SrMg4S3O2 [Cm, No. 8] by PBEsol -> cell volume V (20 atoms) 321.7 Å³